First-principles data

ZnCd3Hg2S4Se2 (P1) by PBEsol → formation energy referenced to the P1 phases of Cd3Hg3S4Se2 and Zn3Cd3S4Se2 -5.438 meV per atom